Computed values

With DFT-r2SCAN, we obtain for ordered Hf0.5Zr0.5C (R-3m, No. 166) a unit cell volume (hexagonal axes, 12 atoms) of 153.4 Å³.
With DFT-r2SCAN, we obtain for zirconium gallium nitride (Zr4GaN2) (Cmcm, No. 63) a conventional cell volume (28 atoms) of 438.2 Å³ and a volume per atom of 15.65 Å³.
Calculations on FeSi5P12O42 (P-1, No. 2) with DFT-r2SCAN yield a unit cell volume of 695.4 Å³ and a number of atoms in the cell of 60.
With DFT-PBEsol, we obtain for barium iridium oxide (Ba3IrO6) (C2/m, No. 12) a conventional cell volume (20 atoms) of 329.2 Å³.
Calculations on yttrium niobium boride (YNbB4) (Cmmm, No. 65) with DFT-PBE yield a conventional cell volume (24 atoms) of 264.5 Å³.
Calculations on MgWO4 (magnesium tungsten oxide) (P21/c, No. 14) with DFT-HSE06 yield a unit cell volume of 643.8 Å³ and a number of formula units Z of 4.
With DFT-HSE06, we obtain for ilmenite-type lithium metaarsenate a volume of the conventional unit cell (hexagonal axes) of 285.9 Å³ and a number of atoms in the cell of 30.
Calculations on AgCu2AsS4 (I-42m) with HISS yield a unit cell volume of 313.5 Å³, a number of atoms in the cell of 16 and a volume per atom of 19.60 Å³.
Calculations on rubidium chromium chloride (RbCrCl3) (I4/mcm, No. 140) with r2SCAN+U+rVV10 yield a volume of the conventional unit cell of 495.8 Å³, a number of atoms in the cell of 20 and a volume per atom of 24.79 Å³.
Calculations on CaKAsTe3 (P21/c, No. 14) with r2SCAN+rVV10 yield a unit cell volume (24 atoms) of 801.8 Å³.
With N12, we obtain for SnHgAg2STe3 (Cc, No. 9) a unit cell volume of 992.2 Å³ and a number of atoms in the cell of 32.
Calculations on intermetallic LaScGa2 (P4/mmm, No. 123) with DFT-PBEsol yield a unit cell volume of 86.50 Å³ and a number of atoms in the cell of 4.
With DFT-r2SCAN, we obtain for Bi3Ru3O11 (Pn-3) a volume of the unit cell of 807.2 Å³, a number of atoms in the cell of 68 and a volume per atom of 11.87 Å³.
With DFT-r2SCAN, we obtain for LaCrCl2F4 (I4/mmm) a cell volume V (Z = 2) of 367.2 Å³ and a volume per atom of 22.95 Å³.
Calculations on BeCdSSe (P3m1, No. 156) with DFT-PBEsol yield a unit cell volume (4 atoms) of 82.03 Å³ and a volume per atom of 20.51 Å³.
With PET-OMat-S+D3(BJ) (machine-learned potential), we obtain for Al3In2As4Sb (R3m, No. 160) a unit cell volume (hexagonal axes) of 788.0 Å³ and a number of formula units Z of 3.